Q: What does r2SCAN+rVV10 give for Cs6TiS4 (P63mc, No. 186)?
A: The maximum integrated spin magnetization within an atomic sphere is 0.76 μ_B, the average spin splitting in the highest 1 eV of occupied states is 0.004 eV and the mean spin splitting ⟨ΔEs⟩ of the empty bands (lowest 1 eV) is 0.018 eV.

Q: What does DFT-r2SCAN give for Mn4P6ON12 (I-43m, No. 217)?
A: The maximum integrated spin magnetization within an atomic sphere is 4.02 μ_B, the average spin splitting in the highest 1 eV of occupied states is 0.075 eV, the mean spin splitting ⟨ΔEs⟩ of the empty bands (lowest 1 eV) is 0.040 eV and the stabilization energy of the best altermagnetic state over the best competing magnetic state is 1.0 meV per magnetic atom.

Task: estimate the r2SCAN+U result for Ba2FeV2O8(OH) (P21/m).
Answer: maximum integrated spin magnetization within an atomic sphere 4.02 μ_B, average spin splitting in the highest 1 eV of occupied states 0.018 eV, mean spin splitting ⟨ΔEs⟩ of the empty bands (lowest 1 eV) 0.004 eV and stabilization energy of the best altermagnetic state over the best competing magnetic state 0.0 meV per magnetic atom

Task: estimate the DFT-r2SCAN result for Ti6Pd5Sn (Cmmm, No. 65).
Answer: maximum integrated spin magnetization within an atomic sphere 0.72 μ_B

Q: What does DFT-r2SCAN give for V3Ag (Cmmm, No. 65)?
A: The maximum integrated spin magnetization within an atomic sphere is 0.74 μ_B.

Q: What does r2SCAN+rVV10 give for Rb3YU2Se6 (C2/m, No. 12)?
A: The maximum integrated spin magnetization within an atomic sphere is 2.68 μ_B.

Q: What does r2SCAN+rVV10 give for HfTiTe3 (P21/m, No. 11)?
A: The maximum integrated spin magnetization within an atomic sphere is 0.86 μ_B.

Task: estimate the DFT-r2SCAN result for CaMnAs2 (Fmm2, No. 42).
Answer: maximum integrated spin magnetization within an atomic sphere 3.83 μ_B, average spin splitting in the highest 1 eV of occupied states 0.008 eV, mean spin splitting ⟨ΔEs⟩ of the empty bands (lowest 1 eV) 0.006 eV and stabilization energy of the best altermagnetic state over the best competing magnetic state 1.2 meV per magnetic atom

Task: estimate the DFT-r2SCAN result for Mn5Al2B2 (Cmce, No. 64).
Answer: maximum integrated spin magnetization within an atomic sphere 2.66 μ_B and stabilization energy of the best altermagnetic state over the best competing magnetic state -106 meV per magnetic atom

Q: What does DFT-r2SCAN give for Sc6Mn2Bi (Immm, No. 71)?
A: The maximum integrated spin magnetization within an atomic sphere is 3.16 μ_B.

Q: What does r2SCAN+rVV10 give for CsPaCl5 (C2/c, No. 15)?
A: The maximum integrated spin magnetization within an atomic sphere is 0.91 μ_B, the average spin splitting in the highest 1 eV of occupied states is 0.002 eV, the mean spin splitting ⟨ΔEs⟩ of the empty bands (lowest 1 eV) is 0.005 eV and the stabilization energy of the best altermagnetic state over the best competing magnetic state is 0.0 meV per magnetic atom.

Task: estimate the DFT-r2SCAN result for ScMn11B (P1).
Answer: maximum integrated spin magnetization within an atomic sphere 3.57 μ_B